First-principles data

SrRuO4 in I41/a, double counting: following, bands: r2scan, kelvin: 600, wavelength: 633 / r²SCAN+DMFT at 600 K with a U on the anions, paramagnetic, at long wavelengths / n(ω→0) from DMFT: 2.38
copper chromium disulfide (CuCrS₂) in P6₃mc, hexagonal, double counting: following, bands: r2scan, kelvin: 600, wavelength: 633 / r²SCAN+DMFT at 600 K with no U on the anions, paramagnetic, at long wavelengths / n(ω→0) from DMFT: 3.77